Computed values

compound  symmetry  system  functional  remark  result
Ba4Pd2Zn  Cm  -  r2SCAN meta-GGA  -  energy above hull 65 meV/atom; cohesive energy 2.93 eV/atom; states at Fermi level 0.60 per eV per atom; unenhanced Sommerfeld coefficient 9.80 mJ/(mol K²); density 5.23 g/cm³
CaCuSn  Imm2  -  r2SCAN meta-GGA  -  energy above hull 4 meV/atom; cohesive energy 3.58 eV/atom; states at Fermi level 0.34 per eV per atom; unenhanced Sommerfeld coefficient 2.43 mJ/(mol K²); density 5.56 g/cm³; formation energy with spin-orbit coupling -0.497 eV/atom
Li3AmS3  R-3  -  r2SCAN meta-GGA  -  energy above hull 32 meV/atom; cohesive energy 3.93 eV/atom; states at Fermi level 0.21 per eV per atom; unenhanced Sommerfeld coefficient 3.50 mJ/(mol K²); density 4.26 g/cm³; formation energy with spin-orbit coupling -1.674 eV/atom
Co10SnB3  Fm-3m  -  r2SCAN meta-GGA  -  energy above hull 81 meV/atom; cohesive energy 4.98 eV/atom; states at Fermi level 0.95 per eV per atom; unenhanced Sommerfeld coefficient 31.5 mJ/(mol K²); density 8.59 g/cm³; formation energy with spin-orbit coupling -0.042 eV/atom
V2CSe2  P-3m1  -  r²SCAN+rVV10  -  energy above hull 104 meV/atom; cohesive energy 5.36 eV/atom; states at Fermi level 0.21 per eV per atom; unenhanced Sommerfeld coefficient 2.50 mJ/(mol K²); density 6.06 g/cm³
BaYAgTe2S  Cmcm  -  r²SCAN+rVV10  -  vibrational entropy (50 K) 42.6 J/(mol K); vibrational entropy (100 K) 108.6 J/(mol K); vibrational entropy (200 K) 198.6 J/(mol K); vibrational entropy (298 K) 255.0 J/(mol K); vibrational entropy (600 K) 358.2 J/(mol K); vibrational entropy (1000 K) 434.4 J/(mol K)
Rh5Sn7  I4mm  -  r2SCAN meta-GGA  -  energy above hull 0.0 meV/atom; cohesive energy 4.62 eV/atom; states at Fermi level 0.35 per eV per atom; unenhanced Sommerfeld coefficient 10.0 mJ/(mol K²); density 9.46 g/cm³; formation energy with spin-orbit coupling -0.448 eV/atom
ZrNi2Si2  Fmmm  -  PBEsol+DMFT  -  electronic heat capacity coefficient γ 6.285 mJ/(mol K²)
CaSn2As2  R-3m  -  r²SCAN+rVV10  -  energy above hull 0.0 meV/atom; cohesive energy 3.68 eV/atom; states at Fermi level 0.06 per eV per atom; unenhanced Sommerfeld coefficient 0.70 mJ/(mol K²); density 5.47 g/cm³; formation energy with spin-orbit coupling -0.627 eV/atom
MoAl3Cu2  Imm2  -  PBEsol+DMFT  -  electronic heat capacity coefficient γ 5.040 mJ/(mol K²)
YNi2Si  P63/mmc  -  r2SCAN meta-GGA  -  energy above hull 0.0 meV/atom; cohesive energy 5.24 eV/atom; states at Fermi level 0.59 per eV per atom; unenhanced Sommerfeld coefficient 5.56 mJ/(mol K²); density 6.18 g/cm³
SrNi2GeP  I4mm  -  r2SCAN meta-GGA  -  energy above hull 24 meV/atom; cohesive energy 4.37 eV/atom; states at Fermi level 0.58 per eV per atom; unenhanced Sommerfeld coefficient 6.80 mJ/(mol K²); density 6.05 g/cm³
LiCo5S8  F-43m  -  r2SCAN meta-GGA  -  energy above hull 25 meV/atom; cohesive energy 4.09 eV/atom; states at Fermi level 0.37 per eV per atom; unenhanced Sommerfeld coefficient 12.3 mJ/(mol K²); density 4.32 g/cm³
BaRuP  P4/nmm  (101)-oriented surface, 3.7 Å film  PBEsol+DMFT  -  electronic heat capacity coefficient γ 7.071 mJ/(mol K²)
Y3Sc5  P4/mmm  -  r2SCAN meta-GGA  -  energy above hull 83 meV/atom; cohesive energy 3.98 eV/atom; states at Fermi level 1.41 per eV per atom; unenhanced Sommerfeld coefficient 26.56 mJ/(mol K²); density 3.59 g/cm³
HfW2CrN2  P4mm  on the lattice of TiW2CrN2  PBEsol+DMFT  -  electronic heat capacity coefficient γ 4.104 mJ/(mol K²)
YbV2O6  C2/m  -  r²SCAN+U  -  states at Fermi level 0.42 per eV per atom; unenhanced Sommerfeld coefficient 8.91 mJ/(mol K²); density 5.77 g/cm³
HgZnTe2  I-42d  -  r²SCAN+rVV10, harmonic, at constant volume  -  harmonic heat capacity at 298 K by r2SCAN 97.2 J/(mol K)
Mg2Rh3Te  P-3m1  -  r2SCAN meta-GGA  -  energy above hull 81 meV/atom; cohesive energy 4.13 eV/atom; states at Fermi level 0.53 per eV per atom; unenhanced Sommerfeld coefficient 7.44 mJ/(mol K²); density 8.63 g/cm³; formation energy with spin-orbit coupling -0.456 eV/atom
Zr3Mn2Zn  P4/mmm  -  PBEsol+DMFT  -  electronic heat capacity coefficient γ 21.888 mJ/(mol K²)
Hf2TiN3  P21/m  -  PBEsol+DMFT  -  electronic heat capacity coefficient γ 5.406 mJ/(mol K²)
Nd2NiO4  P42/ncm  -  r²SCAN+U  -  vibrational entropy (50 K) 12.6 J/(mol K); vibrational entropy (100 K) 44.8 J/(mol K); vibrational entropy (200 K) 111.3 J/(mol K); vibrational entropy (298 K) 164.5 J/(mol K); vibrational entropy (600 K) 274.4 J/(mol K); vibrational entropy (1000 K) 360.5 J/(mol K)
MnAu4Al  C2/m  -  r2SCAN meta-GGA  -  energy above hull 0.0 meV/atom; cohesive energy 3.73 eV/atom; states at Fermi level 0.25 per eV per atom; unenhanced Sommerfeld coefficient 3.48 mJ/(mol K²); density 14.52 g/cm³; formation energy with spin-orbit coupling -0.329 eV/atom
NiAuGa  C2/m  -  r2SCAN meta-GGA  -  energy above hull 51 meV/atom; cohesive energy 3.85 eV/atom; states at Fermi level 0.33 per eV per atom; unenhanced Sommerfeld coefficient 2.37 mJ/(mol K²); density 12.43 g/cm³; formation energy with spin-orbit coupling -0.224 eV/atom
Tm4Mn4Sn7  I4/mmm  -  r2SCAN meta-GGA  -  energy above hull 0.0 meV/atom; states at Fermi level 0.31 per eV per atom; unenhanced Sommerfeld coefficient 10.9 mJ/(mol K²); density 8.63 g/cm³; net moment without 4f moments 0.00 μB per formula unit
scheelite hafnium germanate (HfGeO4)  -  -  r²SCAN, quasi-harmonic to first order, at constant pressure, with the electrons' part, if any  -  heat capacity at constant pressure at 300 K by r2SCAN 108.0 J/(mol K)
NaPb2IrO6  R3  -  r2SCAN meta-GGA  -  energy above hull 38 meV/atom; cohesive energy 4.25 eV/atom; states at Fermi level 0.23 per eV per atom; unenhanced Sommerfeld coefficient 5.4 mJ/(mol K²); density 8.76 g/cm³; formation energy with spin-orbit coupling -1.113 eV/atom
BaVCoP2  I-4m2  -  PBEsol+DMFT  -  electronic heat capacity coefficient γ 24.070 mJ/(mol K²)
CsV2Br8  P-1  -  r²SCAN+U+rVV10  -  energy above hull 86 meV/atom; states at Fermi level 0.40 per eV per atom; unenhanced Sommerfeld coefficient 10.4 mJ/(mol K²); density 3.91 g/cm³
Y3Ti3Rh9Si2  P-62m  -  r2SCAN meta-GGA  -  energy above hull 11 meV/atom; cohesive energy 5.94 eV/atom; states at Fermi level 0.31 per eV per atom; unenhanced Sommerfeld coefficient 12.6 mJ/(mol K²); density 8.41 g/cm³
Dy2Pd2Pb  P4/mbm  -  r2SCAN meta-GGA  4f levels left out  energy above hull 0.0 meV/atom; states at Fermi level 0.51 per eV per atom; unenhanced Sommerfeld coefficient 6.05 mJ/(mol K²); density 11.17 g/cm³; formation energy with spin-orbit coupling -0.921 eV/atom
Sc2Zn2Ga  Cmmm  -  r2SCAN meta-GGA  -  energy above hull 65 meV/atom; cohesive energy 3.24 eV/atom; states at Fermi level 0.70 per eV per atom; unenhanced Sommerfeld coefficient 8.30 mJ/(mol K²); density 5.46 g/cm³